DFT results

| Crystal | Symmetry | System | Functional | Remark | Result |
|---|---|---|---|---|---|
| monoclinic Ca5(BO3)3F | Cm | oxygen vacancy (VO), Wyckoff site 4b, x = 0.43, y = 0.23, z = 0.24 | r2SCAN with HSE06 band edges | further charges may be stable | charge-state transition level (2+/+) referenced to the VBM 2.94 eV; charge-state transition level (2+/+) under the CBM 3.10 eV; charge-state transition level (+/0) referenced to the VBM 3.47 eV; charge-state transition level (+/0) under the CBM 2.58 eV |
| rhombohedral CaMgSe2 | R-3m | selenium interstitial (Se_i) | HSE | further charges may be stable | charge-state transition level (2+/+) referenced to the VBM 0.36 eV; charge-state transition level (2+/+) under the CBM 3.01 eV; charge-state transition level (+/0) referenced to the VBM 0.43 eV; charge-state transition level (+/0) under the CBM 2.94 eV; charge-state transition level (0/2-) referenced to the VBM 2.98 eV; charge-state transition level (0/2-) under the CBM 0.38 eV |
| diamond cubic silicon | - | carbon-hydrogen pair (C_Si–H_i) | r²SCAN | - | charge-state transition level (+/0) referenced to the VBM -0.01 eV; charge-state transition level (0/-) referenced to the VBM 0.82 eV |
| cubic ordered Ga0.75Al0.25Sb | P-43m | carbon on the antimony site (CSb) | HSE | - | charge-state transition level (0/-) referenced to the VBM 0.02 eV; charge-state transition level (0/-) under the CBM 1.04 eV |
| SrCu2O2 | I41/amd | interstitial H | r2SCAN with HSE06 band edges | - | charge-state transition level (+/0) referenced to the VBM 1.83 eV; charge-state transition level (+/0) under the CBM 1.36 eV; charge-state transition level (0/-) referenced to the VBM 2.15 eV; charge-state transition level (0/-) under the CBM 1.04 eV |
| tetragonal Zn3BeS4 | I-42m | nickel on the zinc site (NiZn), Wyckoff position 2a (0, 0, 0) | HSE | - | charge-state transition level (0/-) referenced to the VBM 2.28 eV; charge-state transition level (0/-) under the CBM 1.72 eV |
| BiInO3 | Pna21 | Bi on In's site | r2SCAN with HSE06 band edges | further charges may be stable | charge-state transition level (2+/0) referenced to the VBM 1.34 eV; charge-state transition level (2+/0) under the CBM 2.83 eV |
| melt-quenched amorphous In0.1429Ga0.1429Zn0.1429O0.5714 | - | silver interstitial, site-to-site average | r²SCAN | the same calculation in HSE06 failed its lab check; a learned potential made the glass | charge-state transition level (3+/2+) referenced to the VBM -0.15 eV; charge-state transition level (2+/+) referenced to the VBM 0.17 eV; charge-state transition level (3+/+) referenced to the VBM 0.01 eV |
| tetragonal In2AlSb3 | I-4m2 | carbon on the antimony site (CSb), crystallographic site 4f, (x, y, z) = (0, 0.5, 0.58) | r2SCAN+rVV10 with HSE06 band edges | - | charge-state transition level (0/-) referenced to the VBM 0.02 eV; charge-state transition level (0/-) under the CBM 0.91 eV |
| Janus SnSeS | - | sulfur vacancy (VS) | r2SCAN+rVV10 with HSE06 band edges | further charges may be stable | charge-state transition level (2+/+) referenced to the VBM 0.82 eV; charge-state transition level (2+/+) under the CBM 0.80 eV; charge-state transition level (+/0) referenced to the VBM 0.87 eV; charge-state transition level (+/0) under the CBM 0.76 eV |
| monoclinic Cu2CdGeSeS3 | Cm | cadmium vacancy (VCd) | r2SCAN with HSE06 band edges | further charges may be stable | charge-state transition level (0/2-) referenced to the VBM 0.28 eV; charge-state transition level (0/2-) under the CBM 1.13 eV |
| amorphous La2O3 | - | Cr on La's site, mean over sites | HSE | this method failed its lab check; a learned potential made the glass | charge-state transition level (0/-) referenced to the VBM 3.16 eV; charge-state transition level (0/-) under the CBM 1.60 eV |
| orthorhombic PtSiSb | Pbca | silicon vacancy (VSi) | r2SCAN with HSE06 band edges | - | charge-state transition level (0/-) referenced to the VBM 0.33 eV; charge-state transition level (0/-) under the CBM 0.05 eV |
| wurtzite gallium(III) nitride | - | beryllium-fluorine pair (Be_Ga–F_i) | r²SCAN | Be_Ga–F_i can rearrange into a lower defect | charge-state transition level (0/-) referenced to the VBM 0.91 eV; charge-state transition level (-/2-) referenced to the VBM 1.69 eV |
| orthorhombic AgTaS3 | Cmcm | chlorine on the sulfur site (ClS), 4c site (0, 0.9, 0.25) | r2SCAN with HSE06 band edges | - | charge-state transition level (+/0) referenced to the VBM 0.36 eV; charge-state transition level (+/0) under the CBM 0.03 eV |
| monoclinic holmium tantalate (HoTaO4) | C2/c | oxygen vacancy (VO), Wyckoff site 8f, x = 0.24, y = 0.47, z = 0.21 | r2SCAN with HSE06 band edges | 4f levels left out | charge-state transition level (2+/+) referenced to the VBM 3.49 eV; charge-state transition level (2+/+) under the CBM 2.23 eV; charge-state transition level (+/0) referenced to the VBM 3.85 eV; charge-state transition level (+/0) under the CBM 1.87 eV; charge-state transition level (0/-) referenced to the VBM 5.11 eV; charge-state transition level (0/-) under the CBM 0.61 eV |
| tetragonal Sr3Ga2O6 | I4/mmm | strontium-on-gallium antisite defect (SrGa) | r2SCAN with HSE06 band edges | - | charge-state transition level (0/-) referenced to the VBM 0.94 eV; charge-state transition level (0/-) under the CBM 1.91 eV |
| monoclinic Na2Ga2GeO6 | C2/m | oxygen vacancy (VO), 8j site at (0.22, 0.16, 0.69) | r2SCAN with HSE06 band edges | further charges may be stable | charge-state transition level (2+/+) referenced to the VBM 2.90 eV; charge-state transition level (2+/+) under the CBM 2.25 eV; charge-state transition level (+/0) referenced to the VBM 3.17 eV; charge-state transition level (+/0) under the CBM 1.98 eV |
| monoclinic Lu2WO6 | P2/c | oxygen vacancy (VO), on the 4g position, fractional coordinates 0.35, 0.03, 0.07 | HSE | further charges may be stable | charge-state transition level (2+/+) referenced to the VBM 3.61 eV; charge-state transition level (2+/+) under the CBM 1.10 eV; charge-state transition level (+/0) referenced to the VBM 3.79 eV; charge-state transition level (+/0) under the CBM 0.92 eV |
| monoclinic AgGaTeSe | Cc | silicon on the gallium site (SiGa) | r2SCAN+rVV10 with HSE06 band edges | further charges may be stable | charge-state transition level (+/-) referenced to the VBM 1.19 eV; charge-state transition level (+/-) under the CBM 0.10 eV |
| monoclinic Sr4AlNbO8 | P21/c | aluminum-on-niobium antisite defect (AlNb) | HSE | - | charge-state transition level (0/2-) referenced to the VBM 1.63 eV; charge-state transition level (0/2-) under the CBM 2.98 eV |
| ZB indium(III) phosphide | - | tin on the phosphorus site (SnP) | r2SCAN+rVV10 with HSE06 band edges | - | charge-state transition level (+/0) referenced to the VBM 0.27 eV; charge-state transition level (+/0) under the CBM 1.14 eV; charge-state transition level (0/-) referenced to the VBM 0.68 eV; charge-state transition level (0/-) under the CBM 0.73 eV |
| triclinic Pb2B2O5 | P1 | carbon on the oxygen site (CO), Wyckoff position 1a (0.9, 0.43, 0.41) | r2SCAN with HSE06 band edges | further charges may be stable | charge-state transition level (0/2-) referenced to the VBM 2.48 eV; charge-state transition level (0/2-) under the CBM 1.28 eV |
| Ca2MgWO6 | P21/c | Mg vacancy | r2SCAN with HSE06 band edges | further charges may be stable | charge-state transition level (-/2-) referenced to the VBM 1.48 eV; charge-state transition level (-/2-) under the CBM 3.37 eV |